## GaAl<sub>2</sub>N<sub>3</sub> (gallium aluminum nitride) in Cm, at T = 600 K
r2SCAN meta-GGA results
κ<sub>L</sub> along a: 43 W/(m·K)
b-axis lattice thermal conductivity: 63 W/(m·K)
lattice part of the thermal conductivity along c: 46 W/(m·K)

## BaSb<sub>2</sub>P in C2/m
r2SCAN+rVV10 results
B/G ratio: 1.86
longitudinal sound velocity: 3.43 km/s
speed of sound (transverse waves): 1.92 km/s
average acoustic velocity: 2.14 km/s
θ<sub>Debye</sub>: 201 K
minimum lattice thermal conductivity κ<sub>min</sub>: 0.40 W/(m·K)

## LaSeF in P-6m2
r2SCAN meta-GGA results
per-atom electron population of the occupied La(5d) states: 1.4
occupied La 5d band centre relative to the VBM: -3.25 eV
per-atom electron population of the occupied La(4f) states: 0.2
occupied La 4f band centre relative to the VBM: -2.44 eV
per-atom electron population of the occupied Se(4p) states: 4.7
occupied Se 4p band centre relative to the VBM: -1.26 eV

## Y<sub>4</sub>P<sub>2</sub>SeS in P2/m
r2SCAN meta-GGA results
first-neighbor distance r(Y–P): 2.76 Å
first-neighbor distance r(Y–S): 2.88 Å
first-neighbor distance r(Y–Se): 2.91 Å